r²SCAN run on InLaO₆Te (space group P-31c) finished: upper limit of the phonon spectrum = 709 cm^-1, phonon band center = 352 cm^-1, Debye temperature from the first moment of the phonon density of states = 676 K, largest phonon band gap = 28 cm^-1, vibrational energy at 0 K = 65.5 meV/atom, constant-volume specific heat capacity at 298 K = 0.360 J/g·K
PET-OMAD-S (machine-learned potential) run on Ag₃NaSe₄Si (space group P-43m) finished: lowest zone-center optical phonon frequency (negative if imaginary) = -29.45 cm^-1